Calculated properties

Q: What does r²SCAN+rVV10 give for the 57Fe Mössbauer spectrum of C27H24FeN2 in P1?
A: The isomer shift at Fe nuclei relative to bcc Fe is 0.40 mm/s, the Fe quadrupole splitting is 1.91 mm/s, the electric field gradient Vzz at Fe is 11.5 ×10²¹ V/m² and the quadrupole asymmetry parameter for iron is 0.02.

Q: What does r2SCAN give for the Mössbauer signal from 57Fe nuclei in tetragonal Gd2FeCoSi2 in P-4m2?
A: The isomer shift at Fe nuclei relative to bcc Fe is 0.07 mm/s, the Fe quadrupole splitting is -0.03 mm/s, the electric field gradient Vzz at Fe is -0.166 ×10²¹ V/m², the quadrupole asymmetry parameter for iron is 0.00 and the local spin moment inside the Fe sphere is 1.51 μ_B.